Simulation summary

| Crystal | Symmetry | Method | Net moment [μB per formula unit] |
|---|---|---|---|
| LaNiIn | Pnma | GGA-PBEsol | 0.00 |
| La₂Sc₂Ge₂O | I4/mmm | r²SCAN+rVV10 | 1.64 |
| CaLaMn₂Ge₂ | P4mm | GGA-PBE | 0.00 |
| ThIr₄B₄ | P4₂/n | r²SCAN | 0.00 |
| Si3As2P | Amm2 | r²SCAN | 0.00 |
| RbCa₂Ta₃O₁₀ (rubidium calcium tantalate) | Amm2 | r²SCAN | 0.00 |
| CsSnICl₂ | Cm | HSE | 0.00 |
| ThPtGa | P6̄2m | r²SCAN | 0.00 |